First-principles data

Within r2SCAN+U, CoTe6O13 (P-1) is found to have a vibrational free energy (50 K) of 60 meV/atom, a vibrational free energy (100 K) of 58 meV/atom, a vibrational free energy (200 K) of 46 meV/atom, a vibrational free energy (298 K) of 26 meV/atom, a vibrational free energy (600 K) of -73 meV/atom and a vibrational free energy (1000 K) of -259 meV/atom. Within r2SCAN with HSE06 band edges, La on Ca's site in SrCa(CO3)2 (Pmc21) (remark: further charges may be stable) is found to have a transition level above valence band (+1/-1) of 5.06 eV and a transition level below conduction band (+1/-1) of 1.73 eV. Zn4CuTi5 (Pmma) was studied in r²SCAN, where its log moment slope with log volume equals 0.90 and its hydrostatic bulk modulus equals 116 GPa. Within r²SCAN, Zn5PtZr (P4/mmm) is found to have a volume of 16.6 Å³ per atom.